[r²SCAN] La6CoPd2 (P21/c): cell volume V = 548.8 Å³, number of formula units Z = 2